First-principles data

crystal & functional & states at the Fermi level per eV per atom of its element (Ti 3d) \\
\hline
CsCl-type BeTi & r2SCAN & 0.40 \\